{"formula": "NaZnBi", "sg": "P4/nmm", "xc": "r2SCAN", "mass density [g/cc]": 6.38, "atomization energy per atom [eV/atom]": 1.89, "DOS at EF [per eV per atom]": 0.115}
{"formula": "TiVS4", "sg": "P2/m", "case": "2D sheet, 2 layers", "xc": "PBE+D3(BJ)", "cleaving energy [J/m²]": 0.61}